Sc5AlN6 (scandium aluminum nitride) in P31m, trigonal by GGA-PBEsol => unit cell volume 151.3 Å³, number of formula units Z 1
Hf5CP4 in R-3m, rhombohedral by MACE-MPA-0 (machine-learned potential) => unit cell volume (hexagonal axes) 495.9 Å³, number of formula units Z 3
ZnLaRu2Ge2 in P4mm by r2SCAN+rVV10 => cell volume (Z = 1) 115.2 Å³, volume per atom 19.21 Å³
MgNb2O6 (magnesium niobium oxide) in Cmmm, orthorhombic by GGA-PBE => cell volume 422.4 Å³, number of formula units Z 4
Rb2LiScI6 (rubidium lithium scandium iodide) in Fm-3m, cubic by r2SCAN+rVV10 => unit cell volume (40 atoms) 1548 Å³, volume per atom 38.69 Å³
NaLiO2 (sodium lithium oxide) in P63/mmc, hexagonal by SevenNet-0 (machine-learned potential) => unit-cell volume 85.91 Å³, number of formula units Z 2, volume per atom 10.74 Å³
Be2Sn2P3Bi in C2 by r²SCAN => conventional cell volume 355.1 Å³, number of atoms in the cell 16
HfTiSi2 (hafnium titanium silicide) in Pmm2, orthorhombic by GGA-PBEsol => unit-cell volume 257.7 Å³, number of formula units Z 4
SiOF2 in Pnma, orthorhombic by r2SCAN+rVV10 => volume of the conventional unit cell (Z = 4) 203.5 Å³
intermetallic Y3Ni2In in Amm2, orthorhombic by r²SCAN => cell volume (Z = 2) 270.6 Å³
Ta4CoP (tantalum cobalt phosphide) in I422, tetragonal by r²SCAN => unit cell volume 184.2 Å³, number of atoms in the cell 12
EuPo in Fm-3m, cubic by r²SCAN => volume of the unit cell (8 atoms) 301.5 Å³
RbLuMg3Se5 (rubidium lutetium magnesium selenide) in R3m, rhombohedral by r2SCAN+rVV10 => conventional cell volume (hexagonal axes) 1635 Å³, number of formula units Z 6
Ba2CrNbO6 (barium chromium niobium oxide) in Fm-3m, cubic by HSE (remark: not the ground state) => volume of the unit cell (40 atoms) 517.7 Å³
Au2P3 in C2/m by PET-MAD-S 1.6 (machine-learned potential) => unit cell volume 382.5 Å³, number of formula units Z 4
Si3TeS2 in P3m1, trigonal by rev-vdW-DF2 => unit cell volume 123.0 Å³, number of atoms in the cell 6, volume per atom 20.50 Å³
Cu2ZnZrSe4 in Fmm2 by GGA-PBEsol => conventional cell volume (Z = 4) 721.7 Å³, volume per atom 22.55 Å³
Sr2HfZrP4 (strontium hafnium zirconium phosphide) in P2/m, monoclinic by HSE => unit-cell volume 182.2 Å³, number of formula units Z 1, volume per atom 22.77 Å³
antifluorite Rb2S by r2SCAN+rVV10 => unit cell volume (Z = 4) 459.6 Å³
Ba5Ni5Sb in P-6m2 by GGA-PBE => unit cell volume (Z = 1) 303.5 Å³, volume per atom 27.59 Å³
Nb4Si3 (niobium silicide) in I4/mmm, tetragonal by GGA-PBEsol => conventional cell volume 219.8 Å³, number of formula units Z 2
intermetallic YZnPb in Imma, orthorhombic by GGA-PBEsol => unit cell volume (12 atoms) 277.1 Å³, volume per atom 23.09 Å³
Fe4Co8Al3Si (iron cobalt aluminum silicide) in R-3m, rhombohedral by r²SCAN => unit cell volume (hexagonal axes) 539.0 Å³, number of formula units Z 3
Ba3Y2S6 (barium yttrium sulfide) in I4/mmm, tetragonal by PET-OMat-S (machine-learned potential) => volume of the conventional unit cell 678.7 Å³, number of formula units Z 2, volume per atom 30.85 Å³
intermetallic Nb6InBi in Pm-3, cubic by r2SCAN+SOC => conventional cell volume 151.8 Å³, number of formula units Z 1
SrZrV2O8 (strontium zirconium vanadium oxide) in C2/m, monoclinic by PBE+U => unit-cell volume (24 atoms) 389.5 Å³, volume per atom 16.23 Å³
MgZn3O4 (magnesium zinc oxide) in P-43m, cubic by r²SCAN => cell volume V (8 atoms) 94.36 Å³, volume per atom 11.79 Å³
Ca2PdRh3Ge2P2 in C2 by MACE-MPA-0 (machine-learned potential) => unit cell volume 346.2 Å³, number of atoms in the cell 20
MoRh5Ga4 in P4/mmm by GGA-PBEsol => unit cell volume 135.8 Å³, number of formula units Z 1
intermetallic Mg3Ir2RhIn3 in P-62m, hexagonal by r2SCAN+SOC => cell volume V (9 atoms) 157.1 Å³
antifluorite Mg2Pb by HSE => conventional cell volume (Z = 4) 319.4 Å³, volume per atom 26.62 Å³
α-SnO in P4/nmm, tetragonal by DFT-LDA => conventional cell volume (4 atoms) 65.89 Å³